Simulation summary

Task: estimate the r2SCAN result for monoclinic Ba2AuGe (space group P2_1/m).
Answer: interband ε2 (0.5 eV) 8.8, interband ε2 (0.75 eV) 11, interband ε2 (1 eV) 19, interband ε2 (1.25 eV) 18, interband ε2 (1.5 eV) 18 and interband ε2 (2 eV) 11

Task: estimate the r2SCAN result for tetragonal Zr2CoAu (space group P4/mmm).
Answer: interband ε2 (3 eV) 13 and interband ε2 (5 eV) 10

Task: estimate the r2SCAN result for cubic ScPdZn4 (space group F-43m).
Answer: interband ε2 (0.5 eV) 17, interband ε2 (0.75 eV) 12, interband ε2 (1 eV) 24, interband ε2 (1.25 eV) 33, interband ε2 (1.5 eV) 38 and interband ε2 (2 eV) 28

Task: estimate the r2SCAN result for orthorhombic Hf4PtGa3 (space group Pmm2).
Answer: interband ε2 (0.5 eV) 58, interband ε2 (0.75 eV) 47, interband ε2 (1 eV) 53, interband ε2 (1.25 eV) 34, interband ε2 (1.5 eV) 22 and interband ε2 (2 eV) 17

Task: estimate the r2SCAN result for orthorhombic YAg5Al7 (space group Imm2).
Answer: interband ε2 (3 eV) 20 and interband ε2 (5 eV) 4.3

Task: estimate the r2SCAN result for monoclinic Ba5Pt2Zn5 (space group C2/m).
Answer: interband ε2 (3 eV) 6.7 and interband ε2 (5 eV) 2.9

Task: estimate the r2SCAN result for cubic Ba2YSnO6 (space group Fm-3m).
Answer: interband ε2 (0.5 eV) 2.3, interband ε2 (0.75 eV) 0.86, interband ε2 (1 eV) 0.29, interband ε2 (1.25 eV) 0.20, interband ε2 (1.5 eV) 0.45 and interband ε2 (2 eV) 0.12

Q: What does r²SCAN+rVV10 give for cubic AgCdSb (space group F-43m)?
A: The interband ε2 (0.5 eV) is 0.70, the interband ε2 (0.75 eV) is 0.81, the interband ε2 (1 eV) is 4.3, the interband ε2 (1.25 eV) is 9.8, the interband ε2 (1.5 eV) is 17 and the interband ε2 (2 eV) is 24.

Q: What does r2SCAN give for orthorhombic Tm3Ru2Ge3 (space group Cmcm)?
A: The interband ε2 (3 eV) is 13 and the interband ε2 (5 eV) is 8.1.

Task: estimate the r2SCAN result for tetragonal Zr5Ga (space group P4/mmm).
Answer: interband ε2 (3 eV) 17 and interband ε2 (5 eV) 7.7

Task: estimate the r2SCAN result for trigonal PtCuAg (space group P3m1).
Answer: interband ε2 (0.5 eV) 40, interband ε2 (0.75 eV) 43, interband ε2 (1 eV) 39, interband ε2 (1.25 eV) 21, interband ε2 (1.5 eV) 17 and interband ε2 (2 eV) 14

Task: estimate the r2SCAN result for hexagonal YScAl (space group P-62m).
Answer: interband ε2 (3 eV) 7.4 and interband ε2 (5 eV) 5.8